Calculated properties

- Cs3Rb2Ca2As3 (Imm2): r2SCAN unit-cell volume 763.3 Å³, number of formula units Z 2
- CaLa2TiO6 (P21/c): HSE06 cell volume (Z = 2) 270.0 Å³, volume per atom 13.50 Å³
- Co2PdPtNi8 (C2/m): PET-OMat-S (machine-learned potential) cell volume (24 atoms) 279.5 Å³
- MoWS4 (P-6m2): PET-OMAD-S+D3(BJ) (machine-learned potential) cell volume V (6 atoms) 98.40 Å³